According to r²SCAN, MoCrNi₂ in I4/mmm, No. 139 has a 4d orbital population per Mo atom (occupied states) of 5.4, a centre of gravity of the occupied Mo 4d states with respect to the Fermi energy of -3.05 eV, a 3d orbital population per Cr atom (occupied states) of 5.1, a centre of gravity of the occupied Cr 3d states with respect to the Fermi energy of -2.19 eV, a 3d orbital population per Ni atom (occupied states) of 8.8 and a centre of gravity of the occupied Ni 3d states with respect to the Fermi energy of -2.32 eV. According to r²SCAN, Y2RuAg in Fm-3m has a 4d orbital population per Y atom (occupied states) of 2.1, a centre of gravity of the occupied Y 4d states with respect to the Fermi energy of -1.99 eV, a 4d orbital population per Ru atom (occupied states) of 7.6, a centre of gravity of the occupied Ru 4d states with respect to the Fermi energy of -1.65 eV, a 4d orbital population per Ag atom (occupied states) of 9.7 and a centre of gravity of the occupied Ag 4d states with respect to the Fermi energy of -5.51 eV. At the r²SCAN level, RuRh₂Pt in R-3m, No. 166 shows a 4d orbital population per Ru atom (occupied states) of 7.1, a centre of gravity of the occupied Ru 4d states with respect to the Fermi energy of -3.30 eV, a 4d orbital population per Rh atom (occupied states) of 8.1, a centre of gravity of the occupied Rh 4d states with respect to the Fermi energy of -3.09 eV, a 5d orbital population per Pt atom (occupied states) of 8.9 and a centre of gravity of the occupied Pt 5d states with respect to the Fermi energy of -3.75 eV. At the r²SCAN+rVV10 level, RbCuPuS₃ in Cmcm, No. 63 shows a 4p orbital population per Rb atom (occupied states) of 6.0, a rubidium 4p band centre (filled states only, valence band top at zero) of -10.79 eV, a 3d orbital population per Cu atom (occupied states) of 9.6, a copper 3d band centre (filled states only, valence band top at zero) of -2.21 eV, a 6d orbital population per Pu atom (occupied states) of 2.5 and a 5f orbital population per Pu atom (occupied states) of 5.1. At the r²SCAN level, Y₄Cu₃O₄S₄ in I-42m, No. 121 shows a 3p orbital population per S atom (occupied states) of 4.9 and a centre of gravity of the occupied S 3p states with respect to the Fermi energy of -3.17 eV. At the r²SCAN level, Y3Tl5 in Cmcm shows a 4d orbital population per Y atom (occupied states) of 2.0, a centre of gravity of the occupied Y 4d states with respect to the Fermi energy of -2.02 eV, a 6s orbital population per Tl atom (occupied states) of 1.3, a centre of gravity of the occupied Tl 6s states with respect to the Fermi energy of -6.72 eV, a 6p orbital population per Tl atom (occupied states) of 2.0 and a centre of gravity of the occupied Tl 6p states with respect to the Fermi energy of -2.53 eV. At the r²SCAN level, HfRh₆As₄ in P-6m2, No. 187 shows a 5d orbital population per Hf atom (occupied states) of 2.8, a centre of gravity of the occupied Hf 5d states with respect to the Fermi energy of -3.26 eV, a 4d orbital population per Rh atom (occupied states) of 8.2, a centre of gravity of the occupied Rh 4d states with respect to the Fermi energy of -3.03 eV, a 4s orbital population per As atom (occupied states) of 1.5 and a centre of gravity of the occupied As 4s states with respect to the Fermi energy of -12.66 eV. At the r²SCAN+rVV10 level, C₁₅H₁₈O₃S₂ in Cc, No. 9 shows a 2p orbital population per C atom (occupied states) of 2.9, a carbon 2p band centre (filled states only, valence band top at zero) of -4.60 eV, a 1s orbital population per H atom (occupied states) of 0.7, a hydrogen 1s band centre (filled states only, valence band top at zero) of -5.16 eV, a 2p orbital population per O atom (occupied states) of 4.7 and an oxygen 2p band centre (filled states only, valence band top at zero) of -3.77 eV. According to r²SCAN+rVV10, C₁₈H₁₇NO in P-1, No. 2 has a 2p orbital population per N atom (occupied states) of 3.3 and a nitrogen 2p band centre (filled states only, valence band top at zero) of -5.17 eV. According to r²SCAN, Y2Zn5Ge in Cmcm has a 4p orbital population per Ge atom (occupied states) of 3.7 and a centre of gravity of the occupied Ge 4p states with respect to the Fermi energy of -2.62 eV. At the r²SCAN level, KPb₂OsO₆ in P2₁/c, No. 14 shows a 5d orbital population per Os atom (occupied states) of 4.9, a centre of gravity of the occupied Os 5d states with respect to the Fermi energy of -5.84 eV, a 2p orbital population per O atom (occupied states) of 4.8 and a centre of gravity of the occupied O 2p states with respect to the Fermi energy of -3.74 eV. At the r²SCAN+rVV10 level, PCl₅ in C2/m, No. 12 shows a 3p orbital population per P atom (occupied states) of 2.5, a 3p orbital population per Cl atom (occupied states) of 5.2 and a chlorine 3p band centre (filled states only, valence band top at zero) of -2.94 eV. At the r²SCAN level, Sr3Ag5In6 in Pmmn shows a 4d orbital population per Ag atom (occupied states) of 9.8, a centre of gravity of the occupied Ag 4d states with respect to the Fermi energy of -5.12 eV, a 5s orbital population per In atom (occupied states) of 1.4, a centre of gravity of the occupied In 5s states with respect to the Fermi energy of -5.52 eV, a 5p orbital population per In atom (occupied states) of 2.5 and a centre of gravity of the occupied In 5p states with respect to the Fermi energy of -2.43 eV. According to r²SCAN, RuSi in P2₁/c, No. 14 has a 4d orbital population per Ru atom (occupied states) of 7.5, a centre of gravity of the occupied Ru 4d states with respect to the Fermi energy of -3.07 eV, a 3p orbital population per Si atom (occupied states) of 2.6 and a centre of gravity of the occupied Si 3p states with respect to the Fermi energy of -4.71 eV. At the r²SCAN+rVV10 level, BaAcO₂Br in I4mm, No. 107 shows a 2p orbital population per O atom (occupied states) of 4.9, an oxygen 2p band centre (filled states only, valence band top at zero) of -0.90 eV, a 4p orbital population per Br atom (occupied states) of 5.5 and a bromine 4p band centre (filled states only, valence band top at zero) of -2.48 eV. According to r²SCAN, Ti4Mo2Au3C3 in C2/c has a 3d orbital population per Ti atom (occupied states) of 2.8, a centre of gravity of the occupied Ti 3d states with respect to the Fermi energy of -2.62 eV, a 4d orbital population per Mo atom (occupied states) of 5.1, a centre of gravity of the occupied Mo 4d states with respect to the Fermi energy of -3.26 eV, a 5d orbital population per Au atom (occupied states) of 9.6 and a centre of gravity of the occupied Au 5d states with respect to the Fermi energy of -4.80 eV.